DFT results

At the DFT (r2SCAN) level, intermetallic MnFe₂ (I4₁/amd, #141) shows an average QTAIM charge of Mn of 0.22 e and an average QTAIM charge of Fe of -0.11 e. According to DFT (r2SCAN), intermetallic Ca₃PdGa₂ (Pnma, #62) has an average QTAIM charge of Ca of 1.34 e, an average QTAIM charge of Pd of -1.44 e and an average QTAIM charge of Ga of -1.28 e.